First-principles data

## Y2MnCo3 (P63/mmc)
r2SCAN results
permittivity at 633 nm (ε1): -4.0
permittivity at 633 nm (ε2): 21

## Ca₄YAg₅ (P4/mmm, tetragonal)
r2SCAN results
permittivity at 633 nm (ε1): -6.9
permittivity at 633 nm (ε2): 8.4

## Sr2Pd3PtSb4 (P-4m2)
r2SCAN results
permittivity at 633 nm (ε1): -5.6
permittivity at 633 nm (ε2): 8.2

## Ag₂MgCl₅ (C2/m, monoclinic)
r²SCAN+rVV10 results
permittivity at 633 nm (ε1): 2.5
permittivity at 633 nm (ε2): 1.1

## La₂RhPt₆B (R3̄m, rhombohedral)
r2SCAN results
permittivity at 633 nm (ε1): -0.46
permittivity at 633 nm (ε2): 23

## Pd₂Pt₂Cu₃ (C2/m, monoclinic)
r2SCAN results
permittivity at 633 nm (ε1): -13
permittivity at 633 nm (ε2): 20

## GdPt₂In (P6₃/mmc, hexagonal)
r2SCAN results
permittivity at 633 nm (ε1): -3.4
permittivity at 633 nm (ε2): 12

## Y2Cu4GeSi3 (P-4m2)
r2SCAN results
permittivity at 633 nm (ε1): 4.7
permittivity at 633 nm (ε2): 17

## FeNp2N3 (Immm)
r2SCAN results
permittivity at 633 nm (ε1): 2.7
permittivity at 633 nm (ε2): 8.9

## Y2ScPtAu2In3 (Amm2)
r2SCAN results
permittivity at 633 nm (ε1): 2.6
permittivity at 633 nm (ε2): 22

## TiCu4ZnGa2 (P4/mmm)
r2SCAN results
permittivity at 633 nm (ε1): -3.1
permittivity at 633 nm (ε2): 25

## W3Te4 (R-3)
r²SCAN+rVV10 results
permittivity at 633 nm (ε1): 13
permittivity at 633 nm (ε2): 10

## Au4Ga2Sn (Cmmm)
r2SCAN results
permittivity at 633 nm (ε1): -23
permittivity at 633 nm (ε2): 18

## Pt₅Cu₄Al (P4/mmm, tetragonal)
r2SCAN results
permittivity at 633 nm (ε1): -9.7
permittivity at 633 nm (ε2): 22

## SrAu₂Al₃ (C2/m, monoclinic)
r2SCAN results
permittivity at 633 nm (ε1): -6.9
permittivity at 633 nm (ε2): 14

## Sc₄Co₃Al₁₆ (P4/mmm, tetragonal)
r2SCAN results
permittivity at 633 nm (ε1): 4.7
permittivity at 633 nm (ε2): 25